Sn2Te3 [No. 166]
functional: r2SCAN+rVV10
unit cell volume (hexagonal axes, Z = 3): 475.2 Å³